First-principles data

Within DFT-r2SCAN, NaGe3P3 (Pmc2_1, no. 26) (for T = 300 K) is found to have a median speed of the phonons responsible for heat conduction along the hardest heat-flow direction of 1.1 km s⁻¹ and a median τ of heat-carrying phonons along the direction of lowest κ of 17 ps. Within DFT-r2SCAN, ScIr4CuGa2 (P4/mmm, no. 123) is found to have a V/N of 14.1 A^3/atom. Within r²SCAN with spin–orbit coupling, n-type conduction in Ca2MgSbN (P4/mmm, no. 123) (remark: The undoped crystal's own electrons and holes change the coefficient by 10 μV/K or more up to 10¹⁹ per cm³ at 300 K, up to 10¹⁹ at 600 K and up to 10²⁰ at 900 K, and the second set's often at heavier doping and lower temperature too. Those values, of which some even have their sign reversed, hang on the gap, and on giving electrons and holes the same relaxation time. r2SCAN usually makes a gap too narrow. HSE06 gives these bands a gap of 0.05 eV) is found to have a maximum PF/τ at 300 K of 3.3 ×10¹⁰ W/(m K² s), a maximum PF/τ at 600 K of 7.4 ×10¹⁰ W/(m K² s) and a maximum PF/τ at 900 K of 16 ×10¹⁰ W/(m K² s). Within r²SCAN+rVV10, Fm-3m TaC(100) on I41/amd ScPO4(110) is found to have a shortest interatomic distance across the interface of 2.21 Å and an interface dipole Δ of -0.51 eV. Cs3ReCl8 (P6_3mc, no. 186) was studied in r²SCAN+rVV10, where its principal component of the electric field gradient at the cesium site equals -10.1 ×10²¹ V/m², its quadrupole asymmetry parameter for cesium equals 0.25, its size of the Cs NMR quadrupolar coupling CQ equals 0.839 MHz, its highest Cs NQR frequency equals 0.179 MHz, its principal component of the electric field gradient at the rhenium site equals 20.3 ×10²¹ V/m² and its quadrupole asymmetry parameter for rhenium equals 0.00. Zr3TaSe8 (P-3m1, no. 164) was studied in MS-B86bl, where its N(E) within ~0.4 eV of EF equals 0.259 states/eV per atom. CsS(011) [Immm] on ZnSe(110) [F-43m] was studied in r²SCAN+rVV10, where its work of separation W_sep equals 0.372 J/m², its shortest interatomic distance across the interface equals 2.48 Å and its interface dipole Δ equals -2.04 eV. Within DD-RSH-CAM, an interstitial H atom (H_i) in cubic antiperovskite Ca3SnO is found to have an ε(0/+) − Ev of 0.19 eV and an Ec − ε(0/+) of 0.00 eV. Cd4Be3Si3O12S (P-43n, no. 218) was studied in DFT-r2SCAN, where its mean Bader effective charge QB of Cd equals 1.26 e, its mean Bader effective charge QB of Be equals 1.77 e, its mean Bader effective charge QB of Si equals 3.32 e, its mean Bader effective charge QB of O equals -1.62 e and its mean Bader effective charge QB of S equals -0.90 e. Within DFT-r2SCAN, BaCu3Sb2 (C2/m) is found to have a DOS at the Fermi level of 0.27 per eV per atom. BaPd4Ag2 (I4/mmm, no. 139) was studied in DFT-r2SCAN, where its plasma frequency ωp equals 3.45 eV, its √⟨v_F²⟩ equals 4.96 ×10⁵ m/s, its interconnect figure of merit ρλ equals 21.8 ×10⁻¹⁶ Ω m², its minimum plasma energy ħω_p equals 3.30 eV, its largest principal plasma frequency equals 3.73 eV and its ρ × λ (best axis) equals 18.5 ×10⁻¹⁶ Ω m². Ca3PdAu3 (C2/m, no. 12) was studied in DFT-r2SCAN, where its mean Bader basin volume V_Bader of Ca equals 14.3 Å^3, its mean Bader basin volume V_Bader of Pd equals 24.5 Å^3 and its mean Bader basin volume V_Bader of Au equals 32.6 Å^3.